We ran DFT-PBEsol on wurtzite GaN [P63mc] (-0.75% biaxial strain in the (0001) plane) and found that its lowest optical phonon frequency at Γ (imaginary shown as negative) is 136.1 cm-1, its isotropic average of the lattice thermal conductivity tensor at room temperature is 233.9 W/mK, its lattice contribution to the thermal conductivity normal to the c axis at room temperature is 234.9 W/mK, its lattice thermal conductivity κ_L along c at room temperature is 231.9 W/mK and its isotopically pure lattice thermal conductivity κ_pure at room temperature, averaged over x, y and z is 313.7 W/mK. In experiments on GaN (P63mc), the thermal conductivity is 2 W/(cm K) (single crystal, 1e+18 carriers per cm³, in the basal plane, 298 K, n-type, laser flash). In experiments on unstrained GaN (P63mc), the thermal conductivity is 2 W/(cm K) (approximate) and the thermal conductivity is 200 W/(m K) (along c). When B2NP [P3m1] (-1.5% biaxial strain parallel to (0001)) is calculated with DFT-PBEsol, the lowest optical phonon frequency at Γ (imaginary shown as negative) is 268.8 cm-1. When γ-TiAl [P4/mmm] (+3% (001) biaxial strain, out-of-plane dimension fixed) is calculated with revPBE, the lowest optical phonon frequency at Γ (imaginary shown as negative) is 241.4 cm-1. We ran DFT-PBEsol on antifluorite Mg2Si (-0.75% biaxial strain parallel to (001)) and found that its lowest optical phonon frequency at Γ (imaginary shown as negative) is 258.5 cm-1. We ran PET-MAD-S 1.6 (machine-learned potential) on TiNbN2 [P-3m1] and found that its lowest optical phonon frequency at Γ (imaginary shown as negative) is 139.7 cm-1. We ran PET-OMAD-S (machine-learned potential) on LiAgSb2 [P4/nmm] and found that its lowest optical phonon frequency at Γ (imaginary shown as negative) is -39.38 cm-1. We ran DFT-r2SCAN on TiSi [Cmmm] (+2.25% (001) biaxial strain, out-of-plane dimension fixed) and found that its lowest optical phonon frequency at Γ (imaginary shown as negative) is 127.9 cm-1. When RhCuIn2 [P4/mmm] is calculated with PET-OMat-S (machine-learned potential), the lowest optical phonon frequency at Γ (imaginary shown as negative) is 89.96 cm-1. We ran EAM (force field) on TaMo2Pt [P42/mmc] and found that its lowest optical phonon frequency at Γ (imaginary shown as negative) is 87.34 cm-1. When CaF2-type NiSi2 (under 2 GPa pressure) is calculated with DFT-PBE, the lowest optical phonon frequency at Γ (imaginary shown as negative) is 309.2 cm-1. When ordered In0.5Sc0.5N [P-4m2] (with the lattice vectors of InGaN2) is calculated with DFT-PBEsol, the lowest optical phonon frequency at Γ (imaginary shown as negative) is 131.9 cm-1. We ran DFT-PBEsol on Li2ZrN2 [P-3m1] (+1% uniaxial deformation along [11-20]) and found that its lowest optical phonon frequency at Γ (imaginary shown as negative) is 202.6 cm-1, its isotropic average of the lattice thermal conductivity tensor at room temperature is 12.76 W/mK, its lattice contribution to the thermal conductivity normal to the c axis at room temperature is 15.50 W/mK, its lattice thermal conductivity κ_L along c at room temperature is 7.289 W/mK and its isotopically pure lattice thermal conductivity κ_pure at room temperature, averaged over x, y and z is 13.07 W/mK.